First-principles data

* trigonal K2PbF6 (potassium hexafluoroplumbate) (P-3m1): DFT-r2SCAN elastic stiffness C11 55.1 GPa, elastic stiffness C12 21.5 GPa, elastic stiffness C13 20.2 GPa, elastic stiffness C33 42.1 GPa, elastic stiffness C44 14.3 GPa, elastic stiffness C14 -1.4 GPa
* rhombohedral Mg2Pd4CuSb (R-3m): DFT-r2SCAN elastic stiffness C11 200 GPa, elastic stiffness C12 97.5 GPa, elastic stiffness C13 85.3 GPa, elastic stiffness C33 199 GPa, elastic stiffness C44 27.2 GPa, elastic stiffness C14 -31.1 GPa
* tetragonal MgNiAs (P4/nmm): DFT-r2SCAN elastic stiffness C11 167 GPa, elastic stiffness C12 51.1 GPa, elastic stiffness C13 71.2 GPa, elastic stiffness C33 179 GPa, elastic stiffness C44 50.3 GPa, elastic stiffness C66 36.4 GPa
* monoclinic AgAuP3 (C2/m): DFT-r2SCAN elastic stiffness C11 209 GPa, elastic stiffness C12 45.3 GPa, elastic stiffness C13 57.0 GPa, elastic stiffness C22 143 GPa, elastic stiffness C23 66.8 GPa, elastic stiffness C33 90.5 GPa
* SrCd (Pm-3m): DFT-r2SCAN elastic stiffness C11 41.1 GPa, elastic stiffness C12 19.8 GPa, elastic stiffness C44 21.9 GPa
* monoclinic Sr2BiSbO6 (C2/m): DFT-r2SCAN elastic stiffness C11 227 GPa, elastic stiffness C12 66.1 GPa, elastic stiffness C13 105 GPa, elastic stiffness C22 212 GPa, elastic stiffness C23 110 GPa, elastic stiffness C33 222 GPa
* tetragonal TbTiSi (P4/nmm): DFT-r2SCAN elastic stiffness C11 148 GPa, elastic stiffness C12 84.5 GPa, elastic stiffness C13 48.0 GPa, elastic stiffness C33 176 GPa, elastic stiffness C44 60.6 GPa, elastic stiffness C66 94.9 GPa
* monoclinic C4H14Cl4HgN2 (P21/c): r2SCAN+rVV10 elastic stiffness C44 7.2 GPa, elastic stiffness C55 12.1 GPa, elastic stiffness C66 7.9 GPa, elastic stiffness C15 -6.5 GPa, elastic stiffness C25 -0.8 GPa, elastic stiffness C35 0.1 GPa
* LaMgCuZn (F-43m): DFT-r2SCAN elastic stiffness C11 95.7 GPa, elastic stiffness C12 42.2 GPa, elastic stiffness C44 21.8 GPa
* monoclinic Sr2VF6 (P21/c): r2SCAN+U elastic stiffness C44 29.4 GPa, elastic stiffness C55 20.5 GPa, elastic stiffness C66 32.7 GPa, elastic stiffness C15 2.4 GPa, elastic stiffness C25 -1.1 GPa, elastic stiffness C35 6.1 GPa
* tetragonal Ba2Ag3AuGa4 (P-4m2): DFT-r2SCAN elastic stiffness C11 93.8 GPa, elastic stiffness C12 26.2 GPa, elastic stiffness C13 50.2 GPa, elastic stiffness C33 66.2 GPa, elastic stiffness C44 20.7 GPa, elastic stiffness C66 6.2 GPa
* orthorhombic Ca2SnO4 (calcium orthostannate) (Pbam): DFT-r2SCAN elastic stiffness C44 84.3 GPa, elastic stiffness C55 51.4 GPa, elastic stiffness C66 75.7 GPa
* monoclinic Zr2Nb4Al3C3 (C2/c): DFT-r2SCAN elastic stiffness C44 108 GPa, elastic stiffness C55 108 GPa, elastic stiffness C66 108 GPa, elastic stiffness C15 0.0 GPa, elastic stiffness C25 0.0 GPa, elastic stiffness C35 1.4 GPa
* hexagonal EuCdSn (P63mc): DFT-r2SCAN elastic stiffness C11 98.9 GPa, elastic stiffness C12 38.6 GPa, elastic stiffness C13 24.1 GPa, elastic stiffness C33 61.4 GPa, elastic stiffness C44 42.0 GPa
* monoclinic Nb4Ru5Pt (C2/m): DFT-r2SCAN elastic stiffness C44 103 GPa, elastic stiffness C55 97.1 GPa, elastic stiffness C66 120 GPa, elastic stiffness C15 19.2 GPa, elastic stiffness C25 10.8 GPa, elastic stiffness C35 -11.9 GPa
* monoclinic Ba2RhOF6 (Cc): DFT-r2SCAN elastic stiffness C44 32.7 GPa, elastic stiffness C55 35.2 GPa, elastic stiffness C66 29.8 GPa, elastic stiffness C15 -15.5 GPa, elastic stiffness C25 3.3 GPa, elastic stiffness C35 -16.4 GPa